DFT results

Within r²SCAN, orthorhombic CaGe2O5 is found to have a S11 at 0 K of 5.78 1/TPa, a S22 at 0 K of 3.60 1/TPa, a S33 at 0 K of 3.46 1/TPa, a S12 at 0 K of -1.45 1/TPa, a S13 at 0 K of -0.97 1/TPa and a S23 at 0 K of -0.82 1/TPa.

The (110) surface of Cs2NaTiF6 (Fm-3m) (6.2 Å film) was studied in GGA-PBEsol, where its surface ionization energy equals 1.89 eV.

Within r2SCAN+rVV10, BiInO3 (P2_1, No. 4) is found to have a formation energy of -1.61 eV/atom.

Within r²SCAN, Sc2Mg2Ni3 (R-3m, No. 166) is found to have an absorption cross section per particle volume (C_abs/V) for a small sphere immersed in water, 400 to 700 nm of 22 μm²/μm³ and an absorption cross section per particle volume (C_abs/V) for a small sphere immersed in water, 700 to 1350 nm of 5.2 μm²/μm³.

Within r2SCAN+U, KGaPu2Cl8 (P2/m, No. 10) is found to have a distance between the nearest plutonium and chlorine atoms of 2.67 Å, a distance between the nearest gallium and chlorine atoms of 2.94 Å and a distance between the nearest potassium and chlorine atoms of 3.05 Å.

Within r2SCAN+rVV10, TaN(11-20) [P-62m] on top of ZrRh3(100) is found to have a shortest interatomic distance across the interface of 2.03 Å.

Dy2O2(SO4) (C2/c, No. 15) was studied in HSE (remark: 4f levels left out), where its calculated direct band gap equals 7.17 eV.

Cs2Al(NO3)5 (P3121) was studied in r²SCAN, where its O 2p orbital occupancy per atom equals 4.5 and its O 2p-band center vs. VBM (occupied states) equals -3.16 eV.